crystal & symmetry & method & energy above the convex hull [meV/atom] & density [g cm⁻³] \\
\hline
O7Sc2V2 & No. 227 & r²SCAN+U & 56 & 4.43 \\